formula; space group; case; method; remark; result
W3Te2Se4; #187; Se_W, 1a site at x = 0, y = 0, z = 0, growth conditions giving the lowest defect formation energy; r²SCAN+rVV10 with HSE06 band edges; -; formation energy (E_F = E_g/2) 3.80 eV
La5Bi4Se(103); #71; -; PBEsol; -; γ_surf 0.69 J/m²
Cd3Hg2Se5; R3m; -; PBEsol; -; atomic volume 28.4 A^3/atom
nickel(001) on ZrO2-terminated barium zirconate (001); -; -; r²SCAN+rVV10; this method failed a lab check: a work of adhesion's change between two substrates; "work of separation (WoS) 1.54 J/m²; adhesion work (no more than twice the surface energy of the metal) 1.54 J/m²; contact angle θ 118 deg"
C17H18O4S; #4; -; r²SCAN+rVV10 shifted to the HSE06 gap; -; "direct absorption onset at α = 1 μm⁻¹ 4.84 eV; computed absorption onset energy minus bandgap 0.36 eV; direct absorption onset at α = 10 μm⁻¹ 5.20 eV; coefficient of direct absorption for 589 nm light 0.00 per μm; ideal PCE at 0.5 μm absorber thickness (direct transitions only) 0.0 %"
CuFeSc2O5; P-6m2; -; r²SCAN+U; -; bulk modulus B 174 GPa
amorphous Zr0.5Pt0.35P0.15; -; -; r2SCAN; "a learned potential made the glass; not converged"; Seebeck coefficient at 300 K 1.8 uV/K
Ti5VFe4; #123; -; r2SCAN; -; atomic volume 13.3 A^3/atom
ScCuAl4; #63; -; r2SCAN; -; electronic density of states at the Fermi level N(E_F) 0.35 per eV per atom
Ca2PtRh3; #166; -; HSE06; -; near-Fermi-level density of states (DOS, window half-width ≈ 0.2 eV) 0.472 states/eV per atom
SnMoO4; #65; -; r²SCAN+U and HSE06; -; "strongest IR peak position 453 cm-1; integrated IR intensity (strongest peak) 2160 km/mol; sum of IR intensities 6515 km/mol; highest polar longitudinal optical phonon frequency 767 cm-1"
Nb2MoMn; #225; -; r2SCAN; -; "volume-normalized absorption cross section of a small nanosphere in water (400–700 nm) 8.4 μm²/μm³; volume-normalized absorption cross section of a small nanosphere in water (700–1350 nm) 4.1 μm²/μm³"